Calculated properties

formula, symmetry, functional, result
Cd1 Mg2 S6 Zn3, "P3m1, #156", MACE-MPA-0 (machine-learned potential), volume of the conventional unit cell 266.2 Å³; number of atoms in the cell 12
Mo3 S1 Se5, "P3m1, #156", r2SCAN+rVV10, volume of the conventional unit cell (Z = 1) 181.2 Å³
2H-SnS2, "P-3m1, #164", PET-OMat-S+D3(BJ) (machine-learned potential), volume of the conventional unit cell 67.82 Å³; number of atoms in the cell 3
C2 W1 Zr2, "P4/mbm, #127", HSE06, volume of the conventional unit cell 128.1 Å³; number of formula units Z 2
Al1 Ga2 In1 N6 Sc2, "Pm, #6", r2SCAN+D3(BJ)-ATM, volume of the conventional unit cell (Z = 1) 124.2 Å³; volume per atom 10.35 Å³
Au1 Sm1 Sn1, "P63mc, #186", r2SCAN, volume of the conventional unit cell 146.0 Å³; number of atoms in the cell 6
Ba1 Co1 K1 O3, "Cmce, #64", PBE+U, volume of the conventional unit cell (48 atoms) 859.7 Å³; volume per atom 17.91 Å³
Sr2HfTiO6, P4/mmm, revTPSS, volume of the conventional unit cell 131.0 Å³; number of formula units Z 1
Bi1 Ca1 O3, "P21/c, #14", MACE-MPA-0 (machine-learned potential), volume of the conventional unit cell 297.0 Å³; number of formula units Z 4; volume per atom 14.85 Å³
ordered GaTe0.5Se0.5, "P3m1, #156", PET-OMat-S+D3(BJ) (machine-learned potential), volume of the conventional unit cell (8 atoms) 216.8 Å³
Al4 Cr6 Te15 Zn2, "P31m, #157", r2SCAN+rVV10, volume of the conventional unit cell 755.2 Å³; number of formula units Z 1
ordered SrSe0.8Te0.2, "I4/m, #87", PBEsol, volume of the conventional unit cell (20 atoms) 620.2 Å³